| crystal | symmetry | system | observed | functional | remark | result |
|---|---|---|---|---|---|---|
| La2GaN3 | Pnma | no spin | - | r²SCANh | - | theoretical bandgap 1.44 eV |
| VNiB2 | Pnma | - | - | r²SCAN | - | formation energy -0.56 eV per atom |
| HgIn2NpCl6 | R3 | - | - | r²SCAN+U | - | J_s 0.095 T |
| SrPd4Al8 | I4/mmm | - | - | r²SCAN | - | volume 16.5 Å³ per atom |
| CoGaRhS4 | P4122 | - | - | r²SCAN | - | (ρλ)_max (worst transport axis) 59.5 ×10⁻¹⁶ Ω m²; degree of spin polarization of the current 100 % |
| Bi3CuO6 | P2/m | - | - | r²SCAN | - | m*_DOS (electrons) 4.2 m0; CB effective density of states at room temperature 2.2e+20 per cm³; energy separation to the next conduction band 2.82 eV; effective mass (holes) 2.9 m0; hole density-of-states effective mass 5.2 m0; effective valence band density of states (300 K) 3e+20 per cm³ |
| Na2Bi5AuO11 | P4/mbm | - | - | r²SCAN shifted to the HSE06 gap | - | theoretical offset of the absorption onset above the band gap 1.27 eV; lowest photon energy with direct absorption coefficient α_dir ≥ 10 μm⁻¹ 3.67 eV; absorption coefficient at 589 nm from direct transitions 0.00 per μm; maximum theoretical PV efficiency for a 0.5-micrometer-thick absorber (direct absorption only) 2.8 % |
| Ba2CuOsO6 | I4/mmm | - | - | r²SCAN+U | - | number of 2p electrons per oxygen atom in filled states 5.1; barycentre of the filled part of the O 2p band referenced to the Fermi energy -3.64 eV |
| La2Rh8As | Amm2 | - | - | r²SCAN | - | La 5d contribution to N(E_F) in states per eV per La atom 0.41; La 4f contribution to N(E_F) in states per eV per La atom 0.076; Rh 4d contribution to N(E_F) in states per eV per Rh atom 1.08; As 4s contribution to N(E_F) in states per eV per As atom 0.032; As 4p contribution to N(E_F) in states per eV per As atom 0.34 |
| IrSe2Br12 | C2/m | 193Ir Mössbauer spectroscopy | - | r²SCAN+rVV10 | - | isomer shift at Ir nuclei with respect to a metallic Ir absorber -1.09 mm/s |
| CeFe2Cl8 | C2/m | - | - | HSE | - | theoretical bandgap 0.41 eV |
| Ba3Sc2TeO9 | P63mc | - | - | HSE | - | electronic contribution to the dielectric constant 3.78; index of refraction 1.94; birefringence Δn 0.009; optical reflectivity at photon energies below E_g 0.103; clamped-ion polarisability 25.2 Å³ per formula unit |
| Cu6Sn | R-3m | - | - | GGA-PBEsol | - | DOS near E_F (about ±0.2 eV) 0.295 states/eV per atom; elastic constant C11 233.4 GPa; elastic constant C12 109.9 GPa; elastic constant C13 100.3 GPa; elastic constant C33 195.4 GPa; elastic constant C44 27.32 GPa |
| ordered Ba0.5Sr1.5Cu | C2/m | - | - | r²SCAN+rVV10 | metallic, and in good metals electrons carry most of the heat | bulk-to-shear modulus ratio 1.55; longitudinal wave speed c_L 2.76 km/s; shear-wave speed c_s 1.63 km/s; Debye sound velocity v_D 1.80 km/s; θ_Debye 158 K; κ_ph,min 0.29 W/mK |
| cinnabar (HgS) | - | - | band gap = 2.0 eV (α (cinnabar, hexagonal)) | GW (G0W0 from r²SCAN) | - | theoretical E_g (direct) 2.40 eV; QP renormalization factor Z_VBM 0.76; Z_CBM 0.79; theoretical E_g (with SOC) 2.34 eV; theoretical minimum vertical band gap in the presence of SOC 2.40 eV |
| schafarzikite (FeSb2O4) | - | - | - | r²SCAN+U and HSE06 | has imaginary modes | electronic contribution to the dielectric constant 4.35; index of refraction 2.09; birefringence Δn 0.071; optical reflectivity at photon energies below E_g 0.124; clamped-ion polarisability 14.1 Å³ per formula unit; highest infrared-active longitudinal optical mode frequency 713 cm^-1 |
| RuSnPb | Ima2 | - | - | HISS | - | DOS near E_F (about ±0.4 eV) 0.453 states/eV per atom; G_H 62.31 GPa; polycrystalline Young's modulus (Hill) 160.7 GPa; maximum zone-centre vibrational frequency of the computational cell 218.7 cm^-1; energy of mixing ΔE_mix (reference states: RuSn2 and RuPb2, both in space group I4/mcm) 20.51 meV/atom; Voigt-Reuss-Hill Poisson ratio ν_VRH 0.289 |
| KGaO2 | Ima2 | - | - | r²SCAN+rVV10 | - | magnetic moment 0.00 μ_B/atom |
| SrPd6SiAs3 | P-6m2 | - | - | r²SCAN | - | V_zz at the Sr nucleus -2.37 ×10²¹ V/m²; (V_xx − V_yy)/V_zz at the Sr site 0.00; absolute value of the nuclear quadrupole coupling constant of strontium 17.5 MHz; highest-frequency Sr NQR line 2.91 MHz; V_zz at the Si nucleus -0.76 ×10²¹ V/m²; (V_xx − V_yy)/V_zz at the Si site 0.00 |
| ScRu2 | Fd-3m | - | ScRu2 (C14, P63/mmc): band gap = 0 eV (a metal, no gap) | r²SCAN | - | theoretical bandgap 0.00 eV |
| C2H3N | P2_1/c | - | - | r²SCAN+rVV10 | - | convex hull distance ΔE_hull 232 meV/atom; cohesive energy per atom 4.55 eV per atom; density ρ 1.19 g/cc |
| BaHN | I4mm | - | BaHN (Fm-3m): formation enthalpy = -53.8 kcal/mol (298 K) | SevenNet-l3i5 (machine-learned potential) | - | formation energy -0.62 eV per atom |
| La4BiSe3 | I4/mmm | - | - | r²SCAN+rVV10 | - | theoretical E_g (with SOC) 0.00 eV |
| Al5GaN5As | P1 | - | - | r²SCAN+D3(BJ)-ATM | - | effective mass of electrons 0.27 m0 |
| LaAuSn | P6_3mc | +1% isotropic strain within the (0001) plane | - | r²SCAN | - | lowest zone-center optical phonon frequency (negative if imaginary) 50.01 cm^-1 |
| YNiSi2 | R-3m | - | - | r²SCAN | - | plasma energy ħω_p 4.67 eV; r.m.s. Fermi speed 6.71 ×10⁵ m/s; ρ·λ 15.6 ×10⁻¹⁶ Ω m²; lowest plasma frequency ω_p 4.33 eV; maximum plasma energy ħω_p 4.83 eV; electrical resistivity times electron mean free path (ρ·λ) for transport along the best axis 14.9 ×10⁻¹⁶ Ω m² |
| TiMoAs4 | Cm | - | - | r²SCAN | - | density of states at the Fermi level 0.057 per eV per atom |
| ordered MgSe0.5S0.5 | P-4m2 | - | - | HSE | - | theoretical E_g (direct) 3.81 eV; density ρ 2.71 g/cc; energy relative to the most stable decomposition products 22 meV/atom |
| Y2Fe17C3 | R-3m | - | - | r²SCAN | - | number of 4d electrons per yttrium atom in filled states 2.3; barycentre of the filled part of the Y 4d band referenced to the Fermi energy -2.75 eV; number of 3d electrons per iron atom in filled states 6.7; barycentre of the filled part of the Fe 3d band referenced to the Fermi energy -2.62 eV; number of 2p electrons per carbon atom in filled states 3.5; barycentre of the filled part of the C 2p band referenced to the Fermi energy -4.47 eV |
| Ta3W3Ti2 | Immm | at 8 GPa | - | HSE | - | theoretical bandgap 0.00 eV |
| Li4NiCo3(PO4)4 | Pm | - | - | r²SCAN+U | - | formation energy -2.28 eV per atom |
| Tb6ThSe8 | Cmmm | - | - | r²SCAN | 4f moments left out | magnetic moment 0.00 μ_B/atom |